Computed values

[r2SCAN+rVV10] VNi2Te3 (P21/m): log-log slope of magnetic moment versus volume = 2.11, bulk modulus (K) = 30.1 GPa